DFT results

LiBaP [P63/mmc] by HSE06 → formation energy -1.05 eV/atom
CoNi₄ [I4/m, tetragonal] by HSE06 (remark: doubtful: it includes the strain energy of another functional's geometry) → formation energy -0.09 eV/atom
Sb₆SeTe₈, isolated sheet by LDA → E_vac − E_CBM 4.71 eV
SiAsSe3 [R-3] by r2SCAN with spin–orbit coupling → S (undoped, τ ∝ 1/DOS, 900 K) 503 μV K⁻¹